First-principles data

r2SCAN+U gives V12O29 (Pm) a conventional cell volume of 528.9 Å³, a number of atoms in the cell of 41 and a volume per atom of 12.90 Å³.